DFT results

formula	symmetry	functional	elastic constant (C46) [GPa]
CBrF₃	P2₁/c	r²SCAN+rVV10	-1.9
Ga₂Zn₃Ni₄	C2/m	r²SCAN	-22.5